Calculated properties

Q: What does DFT (PBEsol) give for MnAu9Cu2 (space group P4/mmm) (at 5 GPa)?
A: The DOS within ~0.4 eV of EF is 0.369 states/eV per atom, the spin polarization near the Fermi level is -28.22 % and the largest on-site spin moment is 3.910 μ_B.

Q: What does DFT (PBEsol) give for BiSnIn (space group P-43m) (on the lattice of AuSnBi) (remark: doubtful)?
A: The DOS within ~0.4 eV of EF is 0.496 states/eV per atom.